{"compound": "tetragonal Pd2OCl2(110) surface", "space_group": "I41/amd, #141", "system": "differently terminated", "method": "r²SCAN+rVV10", "remark": "may be polar", "surface energy per unit area [J m-2]": 1.10}
{"compound": "α-GeTe", "method": "r²SCAN+rVV10", "theoretical density [g/cm3]": 6.12, "energy relative to the most stable decomposition products [meV atom⁻¹]": 24, "E_coh per atom [eV per atom]": 3.33, "expt.": "density = 6.2 g/cm³ (approximate), cohesive energy = 589 kJ/mol (heats of formation)"}
{"compound": "triclinic Sr7CaSi4S16", "space_group": "P1, #1", "method": "DFT-r2SCAN", "net spin moment [μ_B/atom]": 0.00}
{"compound": "orthorhombic ZrVW", "space_group": "Imma, #74", "method": "DFT-PBE", "net spin moment [μ_B/atom]": 0.00}